1. RuO2 (space group P42/mnm), at 600 K: r2SCAN cubic forces at classical thermal displacements percent of harmonic 19, four phonon percent of heat carrying phonons scattering 6, tunnelling percent of conductivity 1
2. AuIrTe2 (gold iridium telluride) (space group R-3m, rhombohedral): vdW-DF3-opt1 calculated smallest direct gap 1.134 eV
3. CsInS2 (cesium indium sulfide) (space group I-4m2, tetragonal): LDA formation energy -1.05 eV/atom
4. CsYCoCl6 (cesium yttrium cobalt chloride) (space group C2, monoclinic): r2SCAN+U+rVV10 net magnetic moment 0.33 μB/atom
5. MgCoF4 (space group I-42m): r2SCAN+U mean Bader charge (Mg) 1.81 e, mean Bader charge (Co) 1.56 e, mean Bader charge (F) -0.84 e
6. LaMg3Al2 (space group Immm): r2SCAN mean interband ε2 from 800 to 2500 nm 40
7. LaNiAsO (space group P4/nmm, tetragonal): r2SCAN density 6.87 g/cm³
8. BaPbF6 (space group R-3), Pb on Ba's site: r2SCAN with HSE06 band edges (remark: further charges may be stable) emission width at 300 K (electron capture at charge +2) 0.76 eV
9. In2ZnSnN4 (space group Pm): HISS calculated band gap 1.44 eV
10. Rb2Th2Se5 (rubidium thorium selenide) (space group Cmce, orthorhombic): r2SCAN+rVV10 quadrupole coupling size (Th) 453 MHz, highest NQR line (Th) 130 MHz
11. Rb3CuHg2Cl8 (space group P-3m1): r2SCAN+rVV10 calculated least direct gap 0.59 eV, calculated band gap with spin-orbit coupling 0.57 eV
12. LiTl2MnF6 (lithium thallium manganese fluoride) (space group I4/mmm, tetragonal): r2SCAN+U mean electron effective mass 6.50 m_e